DFT results

Formula & Symmetry & Method & Vibrational entropy at 50 K [J/(mol K)] & Vibrational entropy at 100 K [J/(mol K)] & Vibrational entropy at 200 K [J/(mol K)] & Vibrational entropy at 298 K [J/(mol K)] & Vibrational entropy at 600 K [J/(mol K)] & Vibrational entropy at 1000 K [J/(mol K)] \\
\hline
Mg14ZnFeO16 & P4/mmm & r2SCAN+U & 6 & 54 & 256 & 467 & 941 & 1331 \\
D022 NbAl3 & I4/mmm & DFT (r2SCAN) & 2.0 & 16.0 & 54.8 & 87.2 & 151.6 & 201.6 \\